Calculated properties

| compound | symmetry | theory | result |
|---|---|---|---|
| In4AlN5 | I4/mmm | SevenNet-0 (machine-learned potential) | volume of the conventional unit cell 246.7 Å³; number of atoms in the cell 20 |
| monoclinic Al₄Ga₂O₉ | No. 12 | r2SCAN meta-GGA | volume of the conventional unit cell 580.8 Å³; number of formula units Z 4 |